Computed values

tetragonal Co2PdSi2 [No. 127]
functional: DFT-r2SCAN
lattice constant a: 6.626 Å
cell parameter along the c axis: 2.624 Å
crystal density: 8.084 g/cm^3
mean nearest-neighbor separation: 2.377 Å

Ag6Zn5Sn [P2/m]
functional: DFT-r2SCAN
Ag 4d PDOS at E_F (states/eV/Ag atom): 0.041
Zn 3d PDOS at E_F (states/eV/Zn atom): 0.004
Sn 5s PDOS at E_F (states/eV/Sn atom): 0.098
Sn 5p PDOS at E_F (states/eV/Sn atom): 0.39

tetragonal LiZn2InSe4 [No. 121]
functional: r2SCAN+rVV10
rigidity modulus: 21 GPa
elastic modulus: 56 GPa

CaAu2Si2 [P4/nmm]
functional: DFT-r2SCAN
Ca 3d PDOS at E_F (states/eV/Ca atom): 0.24
Au 5d PDOS at E_F (states/eV/Au atom): 0.12
Si 3p PDOS at E_F (states/eV/Si atom): 0.40